First-principles data

Formula & Symmetry & Theory & Result \\
\hline
CuGa2Se4 & I-42m & DFT-r2SCAN & mean atoms-in-molecules (AIM) basin volume for Cu 15.0 Å3; mean atoms-in-molecules (AIM) basin volume for Ga 14.4 Å3; mean atoms-in-molecules (AIM) basin volume for Se 29.9 Å3 \\
V12O29 & No. 1 & DFT-r2SCAN & atomic volume 12 Å^3/atom \\
CuAu5 & No. 189 & DFT-r2SCAN & electronic density of states at the Fermi level N(EF) 0.29 per eV per atom \\
full-Heusler Fe2NbGa & Fm-3m & r2SCAN with spin–orbit coupling & orbital magnetic moment of iron with spins along c 0.050 Bohr magnetons \\